- ordered CaTe0.8Se0.2 (space group Immm): r²SCAN+rVV10 cV(298 K) 0.304 J/g·K
- K3B6O10Br (space group R3m): r2SCAN NLO coefficient d_powder 0.79 pm/V, largest nonlinear optical coefficient d with fundamental and second harmonic polarised in the same direction 1.11 pm/V, nonlinear optical Miller delta δM 0.239 pm/V
- fluorite-type NiSi2, applied [110]–[001] shear of +2.25%: r2SCAN calculated E_gap 0.00 eV
- H1 La1 S2 (space group P2_1/m): r²SCAN with spin–orbit coupling valence-band spin-splitting energy 0.00 meV, α (VB spin splitting) 0.00 eV Å, conduction-band spin splitting 0.00 meV, conduction-band spin-splitting coefficient α 0.00 eV Å
- Cu4 Pt1 Ta1 (space group F-43m): EAM (force field) (remark: without LO-TO splitting) highest-frequency Γ mode without LO–TO splitting 407 cm-1
- Y3Sb2As (space group I4/mmm): HSE06 calculated E_gap 0.00 eV
- I4 Sc1 Tl1 (space group C2/m): r²SCAN+rVV10 in-plane me* 0.87 m0, electron effective mass mn* (density of states) 2.9 m0, effective conduction band density of states (300 K) 1.2e+20 per cm³, gap to the next-higher conduction band 0.74 eV, effective mass of a hole (m*h) 0.60 m0, hole effective mass parallel to the layers 0.47 m0
- Au3 Hf1 Mg2 (space group P4/mmm): r2SCAN Hf 5d partial density of states at the Fermi level per eV per Hf atom 1.03, Au 5d partial density of states at the Fermi level per eV per Au atom 0.078
- Pd1 Sc1 Sn1 (space group F-43m): r2SCAN E_form -0.88 eV per atom
- Pb2ZrTiO6 (space group R3m), interstitial Ni: r²SCAN with HSE06 band edges (remark: further charges may be stable) (4+/3+) transition level above the valence band 0.49 eV, (4+/3+) transition level below the conduction band 3.39 eV, (3+/2+) triple donor level above the valence band 1.13 eV, (3+/2+) triple donor level below the conduction band 2.75 eV, (2+/+) double donor level above the valence band 2.15 eV, (2+/+) double donor level below the conduction band 1.73 eV
- Ag1 Au14 Pt1 (space group Amm2): r2SCAN 5d-projected electron count per Pt site in the occupied bands 9.2, EF-referenced center of mass of the occupied Pt 5d partial DOS -2.34 eV, 4d-projected electron count per Ag site in the occupied bands 9.9, EF-referenced center of mass of the occupied Ag 4d partial DOS -4.40 eV, 5d-projected electron count per Au site in the occupied bands 9.8, EF-referenced center of mass of the occupied Au 5d partial DOS -4.21 eV
- MgPt5Si (space group P4/mmm): r2SCAN unscreened intraband plasma energy 5.43 eV, position of the lowest plasmon resonance 19.15 eV, −ε1/ε2 at 633 nm 0.03, total solar absorptance of an opaque surface 37 %, light transmittance τv of a 10 nm layer 17 %, bandwidth of hyperbolic dispersion 0.00 eV
- Pd3TeSe3 (space group Cm): PBEsol B0 86 GPa
- TlBaUSe4 (space group I4mm): HSE06 calculated E_gap 1.53 eV
- As1 Ge1 O4 Tl1 (space group P2_1/m): r²SCAN+rVV10 effective mass of electrons 0.65 m0
- Ag2MgGaS4 (space group I-4): HSE06 size of the largest magnetic moment inside any silver atomic sphere 0.17 μ_B, size of the largest magnetic moment inside any sulfur atomic sphere 0.12 μ_B
- (511)-oriented Ag1 Au2 Pd2 surface (space group Cmmm): r2SCAN surface energy γ 1.17 J/m^2
- PbHgSeTe (space group Cm): r2SCAN calculated E_gap 0.29 eV
- Ir1 Pt3 Rh4 (space group R-3m): mBEEF DOS near EF (about ±0.2 eV) 1.337 states/eV per atom
- ordered TiFeCoIn0.5Ga0.5 (space group P-4m2): r2SCAN wavelength of the reflectance dip 650 nm, dip reflectance 45 %
- Ba1 Fe1 N2 (space group Cmce): r2SCAN resultant moment per magnetic site with spin orientations relaxed 0.00 μ_B
- La1 S1 Te1 Tl1 (space group R3m): PET-MAD-S 1.6 (machine-learned potential) lowest Γ-point phonon frequency excluding acoustic modes (imaginary reported as negative) 37.61 cm-1, κl,avg (300 K) 0.668 W/m-K, κ_lat ⊥ c at room temperature 0.816 W/m-K, phonon thermal conductivity along the c-axis at room temperature 0.371 W/m-K, mean phonon thermal conductivity κph at room temperature, excluding phonon-isotope scattering 0.671 W/m-K
- Li2LaYS4 (space group I-4m2): revTPSS (remark: doubtful: it includes the strain energy of another functional's geometry) E_form -1.90 eV per atom
- ordered Mg0.5Zn0.5PbTe2 (space group P3m1): r2SCAN effective mass of electrons 0.36 m0
- La(001) on Hf-ended SrHfO3(101) (orthorhombic perovskite structure): r²SCAN+rVV10 with HSE06 band edges electron injection barrier 1.01 eV
- Al2 Au8 Zn1 (space group P-1): PBEsol B0 146 GPa
- C4 Nb1 Ti3 (space group Pm-3m): r2SCAN V/N 10.4 Å³ per atom
- Ba8 S4 Se3 (space group C2/m): r²SCAN+rVV10 nearest-neighbour bond length d(Ba–S) 3.15 angstrom, nearest-neighbour bond length d(Ba–Se) 3.23 angstrom
- Al2 Ga1 Ni2 (space group P-3m1): r2SCAN absorption cross section per particle volume (C_abs/V) for a small sphere immersed in water, 400 to 700 nm 16 μm²/μm³, absorption cross section per particle volume (C_abs/V) for a small sphere immersed in water, 700 to 1350 nm 7.3 μm²/μm³
- ordered Sr1.5Ca2.5RuN4 (space group P1): r2SCAN V/N 16.2 Å³ per atom
- DyInSe2 (space group R-3m): MACE-MPA-0 (machine-learned potential) B0 32 GPa
- Ag2 Ni1 Sc6 (space group Amm2): r2SCAN magnetization 0.17 T, spin polarisation P(EF) 20 %